Calculated properties

r2SCAN meta-GGA predicts that LiMgSc5V2N8 (P3m1) has a conventional cell volume of 178.5 Å³ and a number of formula units Z of 1.
r2SCAN+rVV10 gives Pb2IClF2 (P4/nmm) a unit cell volume of 278.5 Å³ and a number of atoms in the cell of 12.
r2SCAN meta-GGA predicts that AlGe5 (Cmcm) has a unit cell volume of 2124 Å³ and a number of formula units Z of 16.
r2SCAN meta-GGA predicts that CdGe8S (R3m) has a unit-cell volume (hexagonal axes) of 702.9 Å³, a number of formula units Z of 3 and a volume per atom of 23.43 Å³.
MACE-MPA-0 (machine-learned potential) gives ZrIrRhIn (I-4m2) a conventional cell volume (8 atoms) of 138.4 Å³.
B3LYP predicts that NaAlTi7O16 (Pmm2) has a unit cell volume (25 atoms) of 344.0 Å³.
r2SCAN meta-GGA predicts that BaZr(BO3)2 (R-3) has a cell volume (hexagonal axes, Z = 3) of 394.5 Å³ and a volume per atom of 13.15 Å³.
r2SCAN meta-GGA predicts that Tl2ThF6 (Pccm) has a unit-cell volume (Z = 2) of 423.0 Å³.
r2SCAN meta-GGA predicts that Fe5Co9NiSi5 (Imm2) has a cell volume V of 440.0 Å³, a number of atoms in the cell of 40 and a volume per atom of 11.00 Å³.
DFT (PBEsol) gives MgZnO2 (P4mm) a cell volume V of 114.7 Å³ and a number of atoms in the cell of 12.
r2SCAN+rVV10 predicts that Zn2SiTe4 (I-4) has a unit cell volume of 406.8 Å³, a number of formula units Z of 2 and a volume per atom of 29.06 Å³.
DFT (PBEsol) gives BeCdHgTe3 (Cm) a conventional cell volume of 355.4 Å³ and a number of formula units Z of 2.
r2SCAN meta-GGA gives CaZn3In (I4mm) a volume of the unit cell of 206.8 Å³ and a number of formula units Z of 2.
r2SCAN+D3(BJ) predicts that ZrMoSe4 (Cm) has a unit cell volume (Z = 4) of 543.2 Å³ and a volume per atom of 22.63 Å³.
r2SCAN meta-GGA gives GeRuSiO6 (P4_2nm) a unit cell volume of 166.1 Å³, a number of formula units Z of 2 and a volume per atom of 9.230 Å³.
r2SCAN meta-GGA gives BaRuCdH6 (Cm) a unit cell volume (Z = 2) of 218.4 Å³.